1. Ga2SiO5 (Cmc2_1): DFT-r2SCAN total spin moment per formula unit 0.00 μB